{"formula": "I222 Ag2BaSnS4(001) with a R-3m MgCN2(01-12) overlayer", "xc": "r2SCAN+rVV10", "work of separation [J/m²]": 0.509, "shortest distance across [Å]": 2.68, "interface dipole [eV]": 0.0453}
{"formula": "R-3m Bi2Te3(0001) with a P42/mnm GeO2(101) overlayer", "xc": "r2SCAN+rVV10", "work of separation [J/m²]": 0.278, "shortest distance across [Å]": 3.13, "interface dipole [eV]": 0.389}
{"formula": "R-3c InF3(10-14) with a Pm-3n V3Sn(100) overlayer", "xc": "r2SCAN+rVV10", "remark": "this method failed a lab check: work of separation", "work of separation [J/m²]": 2.53}
{"formula": "F-43m CdTe(110) with a Fm-3m LiF(100) overlayer, lattice match 2", "xc": "r2SCAN+rVV10", "work of separation [J/m²]": 0.154, "shortest distance across [Å]": 3.23, "interface dipole [eV]": -0.181}